Computed values

vdW-DF-cx gives LuOF in P4/nmm a cell volume V (6 atoms) of 65.70 Å³. PBEsol gives omega-phase Ti a cell volume V (3 atoms) of 49.86 Å³. PBEsol predicts that As3BiTi2 in Fmm2, No. 42 has a cell volume V (Z = 4) of 436.6 Å³. r2SCAN gives CHfNTi in R3m, No. 160 a cell volume V (hexagonal axes) of 131.7 Å³ and a number of atoms in the cell of 12. MACE-MPA-0 (machine-learned potential) gives C5Hf2Nb3 in R-3m, No. 166 a cell volume V (hexagonal axes) of 354.1 Å³, a number of atoms in the cell of 30 and a volume per atom of 11.80 Å³. PET-MAD-S 1.6 (machine-learned potential) gives AgGeN4Sc2 in P-6m2, No. 187 a cell volume V of 103.3 Å³, a number of atoms in the cell of 8 and a volume per atom of 12.91 Å³. r2SCAN gives CoLaSi2 in Cmcm, No. 63 a cell volume V (Z = 4) of 286.2 Å³. r2SCAN+rVV10 predicts that PbSnTe4 in P3m1, No. 156 has a cell volume V of 191.5 Å³ and a number of formula units Z of 1. PBEsol predicts that Rb2TeSOF4 in Cm has a cell volume V of 362.6 Å³ and a number of formula units Z of 2. r2SCAN+rVV10 gives CsKZnCl4 in P21/m a cell volume V of 409.9 Å³ and a number of atoms in the cell of 14. r2SCAN+U+rVV10 gives Cl2Ni2O3Te in P21/m, No. 11 a cell volume V (Z = 2) of 257.6 Å³. r2SCAN predicts that Al6La4O16Sr in Pm, No. 6 has a cell volume V (27 atoms) of 323.5 Å³ and a volume per atom of 11.98 Å³. r2SCAN gives Hf2Si2Tc in P4/mbm, No. 127 a cell volume V (Z = 2) of 163.0 Å³. r2SCAN gives F4NaY in P4/mmm, No. 123 a cell volume V of 78.06 Å³ and a number of formula units Z of 1. GFN1-xTB (tight binding) predicts that Ti4NbN5 in C2/m has a cell volume V of 171.1 Å³ and a number of formula units Z of 2. SCAN+rVV10 gives Ba4MgSn in P4/mmm, No. 123 a cell volume V of 283.8 Å³, a number of formula units Z of 1 and a volume per atom of 47.30 Å³. PBEsol gives AsGaTa in P4/nmm, No. 129 a cell volume V of 99.30 Å³ and a number of atoms in the cell of 6. HSE06 predicts that ErAgW2O8 in C2/m has a cell volume V of 605.3 Å³ and a number of atoms in the cell of 48. r2SCAN predicts that As4FeV3 in Pm, No. 6 has a cell volume V (Z = 1) of 127.6 Å³ and a volume per atom of 15.95 Å³. PBEsol gives TaZnIn2 in P4/mmm a cell volume V (4 atoms) of 73.22 Å³ and a volume per atom of 18.30 Å³. r2SCAN gives Sn2GeSi9 in P3m1 a cell volume V of 270.0 Å³ and a number of atoms in the cell of 12. r2SCAN+rVV10 gives AuLaO2 in Pmmn, No. 59 a cell volume V (8 atoms) of 137.1 Å³ and a volume per atom of 17.14 Å³. SG4 predicts that AlMo3Nb2 in P2/m, No. 10 has a cell volume V (6 atoms) of 95.42 Å³. PBEsol gives TaN in P-62m a cell volume V of 67.45 Å³ and a number of atoms in the cell of 6. r2SCAN+D3 predicts that cubic CaF2 has a cell volume V (12 atoms) of 159.2 Å³. PBEsol predicts that Al2BaO6Zr in P21/m, No. 11 has a cell volume V of 277.3 Å³, a number of formula units Z of 2 and a volume per atom of 13.86 Å³. PBEsol gives geikielite (MgO3Ti) in R-3, No. 148 a cell volume V (hexagonal axes) of 306.5 Å³ and a number of atoms in the cell of 30. r2SCAN+rVV10 gives CoFPZn in Cmc21, No. 36 a cell volume V of 581.3 Å³, a number of atoms in the cell of 48 and a volume per atom of 12.11 Å³. r2SCAN predicts that CoAg2AuIn2 in P-4m2 has a cell volume V (6 atoms) of 110.9 Å³. rev-vdW-DF2 gives B2Te3 in R-3c, No. 167 a cell volume V (hexagonal axes) of 806.5 Å³ and a number of formula units Z of 6. SevenNet-l3i5 (machine-learned potential) gives GaMn4Sn3 in R3, No. 146 a cell volume V (hexagonal axes) of 426.6 Å³ and a number of formula units Z of 3. r2SCAN predicts that Pt3S8 in R-3 has a cell volume V (hexagonal axes, Z = 3) of 602.6 Å³.